DFT results

## monoclinic MnZrF₈ (C2, No. 5)
r²SCAN+U results
volume of the conventional unit cell (Z = 2): 263.8 Å³
volume per atom: 13.19 Å³

## orthorhombic Sr₄Rh₃P (Pmm2, No. 25)
DFT (PBEsol) results
volume of the conventional unit cell: 208.9 Å³
number of formula units Z: 1

## SrPtAl (Pbcm)
DFT (r2SCAN) results
volume of the conventional unit cell (Z = 4): 274.9 Å³

## Si2SeCTe5 (P3m1)
rVV10 results
volume of the conventional unit cell: 235.6 Å³
number of atoms in the cell: 9
volume per atom: 26.18 Å³

## monoclinic Mg₅Ir (C2/m, No. 12)
DFT (r2SCAN) results
volume of the conventional unit cell (Z = 2): 232.1 Å³

## SnNbS2 (P63/mmc)
r²SCAN+rVV10 results
volume of the conventional unit cell (Z = 2): 167.1 Å³
volume per atom: 20.89 Å³

## monoclinic Rb₂SiGeH₆ (Pm, No. 6)
hybrid DFT (HSE06) results
volume of the conventional unit cell: 191.5 Å³
number of atoms in the cell: 10

## tetragonal Sr₂AgZn₄Sn₃ (P-4m2, No. 115)
DFT (r2SCAN) results
volume of the conventional unit cell: 232.3 Å³
number of formula units Z: 1

## BN (P-6m2)
GFN1-xTB (tight binding) results
volume of the conventional unit cell (4 atoms): 36.99 Å³
volume per atom: 9.248 Å³

## orthorhombic CaW₂O₆ (Pnma, No. 62)
hybrid DFT (HSE06) results
volume of the conventional unit cell (36 atoms): 460.1 Å³
volume per atom: 12.78 Å³

## low-temperature Na₂Ti₃Cl₈
r²SCAN+rVV10 results
volume of the conventional unit cell (hexagonal axes): 832.3 Å³
number of atoms in the cell: 39

## anatase-type SnO₂
r²SCAN+rVV10 results
volume of the conventional unit cell: 162.0 Å³
number of atoms in the cell: 12
volume per atom: 13.50 Å³

## orthorhombic ordered Ba₀.₅Sr₀.₅O₂ (Cmmm, No. 65)
WC results
volume of the conventional unit cell (12 atoms): 179.6 Å³
volume per atom: 14.97 Å³

## monoclinic Hf₃Rh₄In (C2/m, No. 12)
DFT (PBEsol) results
volume of the conventional unit cell: 268.5 Å³
number of formula units Z: 2

## monoclinic Pt₁₃In₉ (C2/m, No. 12)
DFT (r2SCAN) results
volume of the conventional unit cell: 778.4 Å³
number of atoms in the cell: 44

## CdGeO₃ ilmenite (R-3, No. 148)
DFT (r2SCAN) results
volume of the conventional unit cell (hexagonal axes): 339.6 Å³
number of formula units Z: 6